Computed values

Task: estimate the r²SCAN+rVV10 result for ZrBi2 (space group Pnnm).
Answer: minimum zirconium–bismuth bond distance d_min 3.03 Å and first-neighbor distance r(Bi–Bi) 3.08 Å

Task: estimate the r²SCAN result for KBaMnH₆ (space group F4̄3m).
Answer: minimum manganese–hydrogen bond distance d_min 1.66 Å, minimum barium–hydrogen bond distance d_min 2.83 Å and minimum potassium–hydrogen bond distance d_min 2.83 Å

Task: estimate the r²SCAN result for Hf₃NiPd₂GaAl₂ (space group Amm2).
Answer: minimum nickel–aluminum bond distance d_min 2.45 Å, minimum nickel–gallium bond distance d_min 2.48 Å, minimum palladium–aluminum bond distance d_min 2.70 Å, minimum hafnium–nickel bond distance d_min 2.76 Å and minimum hafnium–palladium bond distance d_min 2.77 Å

Q: What does r²SCAN+rVV10 give for Cs₂CuCl₃ (space group C2/c)?
A: The minimum copper–chlorine bond distance d_min is 2.23 Å and the minimum cesium–chlorine bond distance d_min is 3.41 Å.